First-principles data

compound  space group  method  magnetic moment [μB/atom]
TlInPo2  I4/mcm  r2SCAN+rVV10  0.00
uranium iron silicide (UFeSi2)  Pnma  r²SCAN  0.00
bismuth magnesium telluride (Bi2MgTe4)  R-3m  r2SCAN+rVV10  0.00
manganese nickel phosphide (MnNiP)  P-62m  r²SCAN  0.00
CaBeC  P4/nmm  r²SCAN  0.00
YSnTe2Se2  P4/nmm  r2SCAN+rVV10  0.00
nickel gallium aluminum silicide (Ni2GaAlSi)  P3m1  r²SCAN  0.00
Na3AlH4I2  Cmcm  PBE  0.00
Li3SCl  P6_3mc  r²SCAN  0.00
CaZrPt intermetallic  F-43m  PBEsol  0.00
CrVI2Br2  C2/c  r2SCAN+U+rVV10  0.00
lead tungsten oxide (PbW2O7)  Fmm2  r²SCAN  0.00